{"compound": "TlGaSSe", "space_group": "P3m1", "system": "under uniaxial strain of +2.25% in the [1-100] direction", "method": "rev-vdW-DF2", "E_strained − E_unstrained [meV atom⁻¹]": 1.982, "uniaxial stress σ (positive in tension) [GPa]": 1.135}
{"compound": "Ba5P2OS", "space_group": "Cmc21", "method": "r²SCAN+rVV10", "Ba 5p orbital occupancy per atom": 5.9, "Ba 5p-band center vs. VBM (occupied states) [eV]": -13.21, "P 3p orbital occupancy per atom": 4.9, "P 3p-band center vs. VBM (occupied states) [eV]": -0.93, "O 2p orbital occupancy per atom": 5.2, "O 2p-band center vs. VBM (occupied states) [eV]": -3.01}
{"compound": "Rh3Ir4", "space_group": "I4/mmm", "method": "r2SCAN meta-GGA", "mean atomic volume [Å³/atom]": 14.0}
{"compound": "V₃PtB₄ (vanadium platinum boride)", "space_group": "Pmmm", "method": "SOGGA", "average DOS within approximately ±0.2 eV of the Fermi level [states/eV per atom]": 0.801}
{"compound": "Pt₄NiCu₃ intermetallic", "space_group": "P4/mmm", "method": "DFT (PBEsol)", "total magnetic moment per atom [Bohr magnetons per atom]": 0.18}
{"compound": "Ge/Si0.65625Ge0.25Sn0.09375 on Ge(001)", "method": "HSE06 + spin-orbit coupling", "valence band discontinuity ΔEv (positive if higher in Ge) [eV]": 0.318, "calculated Eg(Ge) [eV]": 0.716, "calculated Eg(Si₀.₆₅₆₂₅Ge₀.₂₅Sn₀.₀₉₃₇₅) [eV]": 0.665}
{"compound": "Ba₂Ca₂P₂S", "space_group": "I4/mmm", "method": "r²SCAN+rVV10", "mean atomic volume [Å³/atom]": 30.9}
{"compound": "Rb4GaCl5", "space_group": "I4", "method": "r²SCAN + spin-orbit coupling", "magnitude of the valence-band spin splitting [meV]": 0.00, "magnitude of the conduction-band spin splitting [meV]": 4}
{"compound": "InGaO2", "space_group": "R-3m", "method": "r2SCAN meta-GGA", "mean Bader charge on indium atoms [e]": 0.66, "mean Bader charge on gallium atoms [e]": 1.98, "mean Bader charge on oxygen atoms [e]": -1.32}
{"compound": "C₇H₁₀O₆", "space_group": "P2₁", "method": "r²SCAN+rVV10", "single-crystal elastic constant C46 [GPa]": 2.1}
{"compound": "SnPt₂O₆ (tin platinum oxide)", "system": "neutral vacancy on the O sublattice (next to 1 Pt and 2 Sn) in a sheet, 27 atoms per supercell, pure elements as reference", "method": "DFT (PBEsol)", "energy of formation [eV]": 3.28}
{"compound": "Sr2CaMoO6", "space_group": "P21/c", "system": "holes", "method": "r²SCAN + spin-orbit coupling", "remark": "The holes are so heavy that they may hop rather than move in bands, which the calculation assumes", "Seebeck coefficient at 300 K and a carrier concentration of 1e+18 cm⁻³ [μV K⁻¹]": 815, "Seebeck coefficient at 300 K and a carrier concentration of 1e+19 cm⁻³ [μV K⁻¹]": 616, "Seebeck coefficient at 300 K and a carrier concentration of 1e+20 cm⁻³ [μV K⁻¹]": 418, "Seebeck coefficient at 300 K and a carrier concentration of 1e+21 cm⁻³ [μV K⁻¹]": 219}
{"compound": "La₃PtCl₃ (lanthanum platinum chloride)", "space_group": "I4₁32", "method": "r²SCAN+rVV10", "mean atomic volume [Å³/atom]": 30.2}
{"compound": "NaLa₆OsI₁₂ (sodium lanthanum osmium iodide)", "space_group": "R-3", "method": "r²SCAN+rVV10", "B/G": 1.71, "vl [km/s]": 2.44, "transverse sound velocity [km/s]": 1.40, "mean acoustic wave velocity [km/s]": 1.56, "characteristic Debye temperature Θ [K]": 134, "theoretical minimum κL [W/m·K]": 0.24}
{"compound": "Pd₄Cu₃Bi intermetallic", "space_group": "P4/mmm", "method": "r2SCAN meta-GGA", "Pd 4d orbital occupancy per atom": 9.4, "DOS-weighted average of E − EF over occupied Pd 4d states [eV]": -2.94, "Cu 3d orbital occupancy per atom": 9.8, "DOS-weighted average of E − EF over occupied Cu 3d states [eV]": -2.33, "Bi 6s orbital occupancy per atom": 1.7, "DOS-weighted average of E − EF over occupied Bi 6s states [eV]": -11.57}
{"compound": "F interstitial at the interface between Ti₃SiC₂(0001) and 4H-SiC(0001)", "system": "3.05·10¹⁴ at./cm²", "method": "HSE06 hybrid DFT", "remark": "the reference site may not be converged; a lone dopant may differ; an idealized interface; the same calculation in r2SCAN failed its lab check on Si and Ge", "segregation energy from bulk 4H-SiC [eV]": -3.98, "segregation energy E_seg from the Ti₃SiC₂ interior [eV]": -0.71, "energy of transferring the impurity from bulk 4H-SiC into bulk Ti₃SiC₂ [eV]": -3.27}
{"compound": "CsFe3(SeO3)2F6", "space_group": "P-3m1", "system": "(10-12) surface, ending in F over O", "method": "r²SCAN+U", "outward relaxation of surface F atoms relative to the slab center [Å]": -0.04}
{"compound": "FeRh₁₂B₆ (iron rhodium boride)", "space_group": "Im-3", "method": "r2SCAN meta-GGA", "Fe local moment [μB]": 3.55, "Rh local moment [μB]": 0.33}
{"compound": "MnGaGe (manganese gallium germanide)", "space_group": "P4/nmm", "system": "(001) surface, slab: large", "method": "RPBE", "O adsorption energy (RPBE) [eV]": 0.646}
{"compound": "K₂NaSbO₄", "space_group": "I-4", "method": "DFT-LDA", "remark": "doubtful: it includes the strain energy of another functional's geometry", "formation energy from the elements [eV/atom]": -1.82}
{"compound": "CdIn2PbO6", "space_group": "R3", "method": "r2SCAN meta-GGA", "harmonic mean of the directional hole effective masses [mₑ]": 2.391}
{"compound": "TeO₂", "space_group": "C2/c", "system": "Sn dopant on a Te site", "method": "r²SCAN+rVV10 with HSE06 band edges", "remark": "further charges may be stable", "no. of unpaired e⁻ (charge 0)": 0.00, "no. of unpaired e⁻ (charge -1)": 1, "no. of unpaired e⁻ (charge -2)": 0.00}
{"compound": "ordered Rb₀.₅K₀.₅Cl", "space_group": "Fm-3m", "method": "PET-MAD-S 1.6 (machine-learned potential)", "isotropic aggregate VP [km/s]": 3.395, "polycrystalline transverse sound velocity [km/s]": 1.800, "Debye temperature derived from elastic moduli [K]": 195.8, "experimental value": "Rb0.5K0.5Cl (alloy, rock salt, Fm-3m): longitudinal speed of sound 3.393 km/s (300 K, Hill average from single-crystal constants, resonance), transverse speed of sound 1.851 km/s (300 K, Hill average from single-crystal constants, resonance), Debye temperature 191 K (300 K, from elastic constants, Hill average from single-crystal constants, resonance)"}
{"compound": "CsAuS₂ (cesium gold sulfide)", "space_group": "P4/mbm", "method": "DFT (PBEsol)", "effective mass of electrons [mₑ]": 0.56}